crystal & space group & functional & L* value & CIELAB a* (+ red, − green) & color parameter b* & CIELAB chroma C* \\
\hline
LiAcMgPt2 & I-4m2 & DFT-r2SCAN & 76 & 0.00 & 6 & 6 \\
Al$_6$TiSc & P$\bar{6}$m2 & DFT-r2SCAN & 80 & 0.00 & 0.00 & 1 \\
Nd₃InC & Pm3̄m & DFT-r2SCAN & 76 & 0.00 & -4 & 4 \\
CuRu$_5$Nb$_6$ & Immm & DFT-r2SCAN & 81 & 0.00 & -1 & 1 \\
Zn$_3$AuY$_4$ & P4/mmm & DFT-r2SCAN & 75 & 1 & 2 & 2 \\
ordered In$_{0.5}$Ga$_{0.5}$ & C2/m & DFT-r2SCAN & 93 & -1 & 0.00 & 1 \\
NiIr5S8 & F-43m & DFT-r2SCAN & 66 & 1 & -11 & 11 \\
Bi$_2$Y$_2$O$_7$ & Fd$\bar{3}$m & DFT-r2SCAN & 53 & -6 & 8 & 10 \\
FeCr$_3$ & Cmmm & DFT-r2SCAN & 77 & 1 & 1 & 1 \\
CuPd$_5$P & P4/mmm & DFT-r2SCAN & 78 & 1 & 0.00 & 1 \\
InSr$_2$Ba & Immm & DFT-r2SCAN & 76 & 1 & 7 & 8 \\
In$_3$Zn$_2$Ba$_3$ & Cmcm & DFT-r2SCAN & 73 & 2 & -6 & 6 \\
MgPd14In & P4/mmm & DFT-r2SCAN & 85 & 1 & 4 & 4 \\
La3Mg3PtAu2 & P-62m & DFT-r2SCAN & 82 & -1 & 7 & 7 \\
Fe$_2$MnTaC & P4/mmm & DFT-r2SCAN & 78 & 1 & 0.00 & 1 \\
Tb2ReC2 & Pnma & DFT-r2SCAN & 71 & 2 & -1 & 2 \\